DFT results

Be3CdS2Se2 (R3m) | GGA-PBEsol | cell volume (hexagonal axes, 24 atoms) 427.9 Å³
ReRu2Sb (I4/mmm) | HSE | conventional cell volume (8 atoms) 121.7 Å³
Ca4PSbI2 (C2/m) | PBE+D3(BJ) | volume of the unit cell (16 atoms) 497.6 Å³
IrNb (Pmma) | LDA | cell volume (4 atoms) 61.10 Å³
karrooite (MgTi2O5) (Cmcm) | PET-MAD-S 1.6 (machine-learned potential) | cell volume V (32 atoms) 364.2 Å³ | volume per atom 11.38 Å³
LiS2Y (R-3m) | GGA-PBEsol | cell volume (hexagonal axes, 12 atoms) 235.2 Å³
NbSi4V (P2) | r²SCAN | unit-cell volume 244.8 Å³ | number of atoms in the cell 18
AuGaO5Pd2 (P2/m) | r²SCAN | volume of the unit cell 466.9 Å³ | number of atoms in the cell 36 | volume per atom 12.97 Å³
Ag2MoPd (P-1) | r²SCAN | unit cell volume (80 atoms) 1292 Å³
As3Se2 (R-3m) | r2SCAN+rVV10 | volume of the conventional unit cell (hexagonal axes) 336.8 Å³ | number of formula units Z 3
Hg11S12Zn (P1) | r²SCAN | volume of the conventional unit cell 602.9 Å³ | number of formula units Z 1
Cu2MgSc (P4/mmm) | r²SCAN | volume of the conventional unit cell (4 atoms) 64.92 Å³
Mo2O8Si (C2221) | r2SCAN+rVV10 | conventional cell volume (Z = 4) 704.4 Å³
AgAl2NaTe4 (I-4) | SG4 | cell volume V 506.3 Å³ | number of formula units Z 2 | volume per atom 31.64 Å³
Al5NbPtRu5 (I-4m2) | r2SCAN+rVV10 | cell volume 329.0 Å³ | number of atoms in the cell 24
GeLi4O4 (Cmcm) | rigid-ion Morse (force field) | conventional cell volume (Z = 4) 353.1 Å³